Computed values

## In<sub>5</sub>AlO<sub>4</sub> (space group P-3m1)
r²SCAN results
cell volume (80 atoms): 1315 Å³

## MgCdZn<sub>2</sub>O<sub>4</sub> (space group R3m)
PBEsol results
cell volume (hexagonal axes): 308.6 Å³
number of formula units Z: 3
volume per atom: 12.86 Å³

## CuAgGa<sub>4</sub>As<sub>2</sub>Te<sub>4</sub> (space group C222)
optPBE-vdW results
cell volume: 677.9 Å³
number of formula units Z: 2

## Fe<sub>2</sub>CoNi (space group P4/mmm)
EAM (force field) results
cell volume: 45.81 Å³
number of formula units Z: 1

## In<sub>3</sub>GaN<sub>2</sub>As<sub>2</sub> (space group Pm)
SevenNet-l3i5 (machine-learned potential) results
cell volume: 160.4 Å³
number of formula units Z: 1

## K<sub>2</sub>ScInI<sub>4</sub>Br<sub>2</sub> (space group P-1)
PBEsol results
cell volume (Z = 1): 389.7 Å³

## AgAu (space group P3m1)
BLYP results
cell volume (4 atoms): 77.75 Å³

## C<sub>2</sub>H<sub>4</sub>N<sub>8</sub>O<sub>6</sub> (space group P-1)
r²SCAN+rVV10 results
cell volume: 411.2 Å³
number of formula units Z: 2

## PbZn<sub>4</sub>SeTe<sub>4</sub> (space group R3m)
PET-MAD-S 1.6 (machine-learned potential) results
cell volume (hexagonal axes, Z = 3): 907.1 Å³

## Ge<sub>3</sub>Si<sub>3</sub>N<sub>8</sub> (space group Pm)
SevenNet-l3i5 (machine-learned potential) results
cell volume: 162.6 Å³
number of atoms in the cell: 14

## Na3Cl2Br (space group C2/m)
LDA results
cell volume (12 atoms): 262.9 Å³

## PtSTe (space group F-43m)
optB88-vdW results
cell volume: 1234 Å³
number of atoms in the cell: 48
volume per atom: 25.70 Å³

## CoGeOS (space group P4/nmm)
r²SCAN+rVV10 results
cell volume: 134.5 Å³
number of atoms in the cell: 8

## Y<sub>3</sub>Pt<sub>2</sub>Zn (space group P4/mmm)
LDA results
cell volume (6 atoms): 122.0 Å³

## Lu<sub>2</sub>ZnS<sub>4</sub> (space group Fd-3m)
PET-OMat-S+D3(BJ) (machine-learned potential) results
cell volume (56 atoms): 1232 Å³
volume per atom: 22.00 Å³

## Ti<sub>3</sub>NbCu<sub>2</sub> (space group P4/mmm)
PBEsol results
cell volume (Z = 1): 89.53 Å³
volume per atom: 14.92 Å³

## ZrTiN<sub>2</sub>I<sub>2</sub> (space group Pmm2)
PBE+D3(BJ) results
cell volume: 133.1 Å³
number of formula units Z: 1

## PdAl<sub>5</sub> (space group I4/mcm)
r²SCAN+SOC results
cell volume (Z = 4): 403.2 Å³

## SrLaAl (space group P-4m2)
r²SCAN results
cell volume (Z = 16): 1872 Å³
volume per atom: 38.99 Å³

## HfZr<sub>3</sub>Pd<sub>8</sub> (space group Immm)
PET-OMAD-S (machine-learned potential) results
cell volume: 400.3 Å³
number of formula units Z: 2

## cobalt(III) oxide (space group Ia-3)
vdW-DF-C09 results
cell volume (80 atoms): 696.8 Å³

## L1₁-ordered PtCu
PBE results
cell volume (hexagonal axes): 83.75 Å³
number of formula units Z: 3

## Ta<sub>3</sub>V<sub>7</sub>Ge<sub>6</sub> (space group P-62m)
PBEsol results
cell volume (Z = 1): 231.6 Å³

## MgSn3PbSe5 (space group Cm)
r²SCAN results
cell volume: 534.9 Å³
number of formula units Z: 2

## SrGe<sub>2</sub>Br<sub>6</sub> (space group C2/m)
rVV10 results
cell volume: 580.5 Å³
number of formula units Z: 2
volume per atom: 32.25 Å³

## CdInGaSe<sub>2</sub>Te<sub>2</sub> (space group C2)
r²SCAN results
cell volume (Z = 2): 440.6 Å³

## RuCuGa<sub>2</sub> (space group P4/mmm)
PBEsol results
cell volume: 52.93 Å³
number of formula units Z: 1
volume per atom: 13.23 Å³

## W<sub>2</sub>GeSi<sub>3</sub> (space group Cmmm)
PET-OMAD-S (machine-learned potential) results
cell volume (24 atoms): 330.4 Å³
volume per atom: 13.76 Å³

## AlBN<sub>2</sub> (space group Amm2)
PBE+D3(BJ) results
cell volume: 249.4 Å³
number of atoms in the cell: 24
volume per atom: 10.39 Å³

## MnAlSi (space group I4/mmm)
HSE12s results
cell volume: 157.4 Å³
number of formula units Z: 4

## Ba<sub>2</sub>ZnTeO<sub>6</sub> (space group Fm-3m)
PBEsol results
cell volume: 534.4 Å³
number of formula units Z: 4

## FeCr2S4 (space group Fd-3m)
PBEsol results
cell volume (Z = 8): 911.7 Å³